First-principles data

- rhombohedral Sr2Cu7 [R-3m, rhombohedral]: r²SCAN real part of the dielectric constant at a wavelength of 633 nm -9.8, ε_2 at 633 nm 8.8